Calculated properties

At the r2SCAN+rVV10 level, C6H7IO3 (space group P21) shows an average atomic basin volume of carbon from Bader analysis of 8.2 Å³, an average atomic basin volume of hydrogen from Bader analysis of 4.9 Å³, an average atomic basin volume of oxygen from Bader analysis of 16.2 Å³ and an average atomic basin volume of iodine from Bader analysis of 41.1 Å³.
According to HSE06, Au incorporated on the Pd sublattice (next to 4 Ag and 8 Pd) in HfPd$_6$Ag (space group No. 123) (sublattice concentration 1/24) has a DOS near E$_F$ (about ±0.4 eV) of 0.454 states/eV per atom.
According to r²SCAN, Ba$_2$SrTeO$_6$ (space group No. 148) has a barium phonon band centre of 91 cm^-1, a strontium phonon band centre of 173 cm^-1, a tellurium phonon band centre of 260 cm^-1 and an oxygen phonon band centre of 390 cm^-1.
According to r2SCAN+rVV10, Bi2Se3 (space group R-3c) has a shortest Bi–Se bond length of 2.92 angstrom.
At the r2SCAN+rVV10 level, Sr$_2$Ta$_2$O$_7$(010) [Cmcm] on top of Tb$_2$O$_2$Te(103) [I4/mmm] shows a work of separation per unit area of 0.75 J/m2, a shortest film–substrate distance of 2.40 angstrom and an interface dipole of -0.79 eV.
According to r²SCAN, W–Mo metallic glass (80 at.% W and 20 at.% Mo) (remark: a learned potential made the glass; some cells are partly ordered) has a harmonic vibrational heat capacity per unit mass at 500 K of 0.148 kJ/(kg K) and a harmonic vibrational heat capacity per unit mass at 600 K of 0.148 kJ/(kg K).
At the r2SCAN shifted to the HSE06 gap level, BaSrTi2N4 (space group P4mm) shows an ordinary-ray index of refraction at a wavelength of 589 nm of 2.96 and an index of refraction along c at a wavelength of 589 nm of 2.85.
According to PBEsol, Zr$_2$Pt$_2$PbSn (space group No. 160) has an average volume per atom of 21.6 Å³/atom.